Computed values

[r2SCAN+rVV10] SrEu2I6 (space group P-31m): energy above hull = 37 meV/atom, cohesive energy = 3.57 eV/atom, density = 4.73 g/cm³, formation energy with spin-orbit coupling = -1.827 eV/atom
[r2SCAN meta-GGA] Ta2NbMo (space group P4/mmm): width of hyperbolic range = 0.00 eV, mean interband ε2 from 800 to 2500 nm = 21
[r2SCAN+rVV10] Li2HgSnSe4 (space group I-42m): mean electron mass = 0.17 m_e
[r2SCAN meta-GGA] CoNi6Zn (space group P4/mmm): interband ε2 (0.5 eV) = 84, interband ε2 (0.75 eV) = 74, interband ε2 (1 eV) = 67, interband ε2 (1.25 eV) = 41, interband ε2 (1.5 eV) = 29, interband ε2 (2 eV) = 22
[GW (G0W0 from r2SCAN)] Ag2AlF5 (space group Immm): theoretical least direct gap = 4.93 eV, quasiparticle weight at valence top = 0.78, quasiparticle weight at conduction bottom = 0.85, theoretical band gap with spin-orbit coupling = 4.79 eV, theoretical least direct gap with spin-orbit coupling = 4.87 eV
[r2SCAN meta-GGA] Ga5P3Te2S (space group Pmm2): static permittivity = 12
[r2SCAN+rVV10 with HSE06 band edges] Au(001) on Li3PO4(010) (lithiophosphate structure): electron barrier = 4.80 eV
[r2SCAN with HSE06 band edges] La6WO12 (space group R-3): p type limit above valence band = 1.17 eV, n type limit below conduction band = 1.04 eV
[HSE06 hybrid DFT] Cs2PtF6 (space group P-3m1): theoretical band gap = 5.0 eV
[r2SCAN meta-GGA] Mg3Rh4Ge (space group P4/mmm): interband ε2 (3 eV) = 10, interband ε2 (5 eV) = 7.2
[r2SCAN+U] NaMnVO4 (space group Cmcm): net moment = 0.0 μB/atom
[r2SCAN+rVV10 shifted to the HSE06 gap] C20H22Br2N2O2 (space group P-1): onset of direct absorption at 1 per μm = 3.33 eV, theoretical onset above band gap = 0.10 eV, onset of direct absorption at 10 per μm = 3.73 eV, direct absorption at 589 nm = 0.00 per μm, efficiency of an ideal solar cell 0.5 μm thick by direct absorption = 2.0 %